First-principles data

- orthorhombic Mg₂PtCu (Pmmm, no. 47): r²SCAN quadrupole coupling size (Cu) 7.29 MHz, highest NQR line (Cu) 3.66 MHz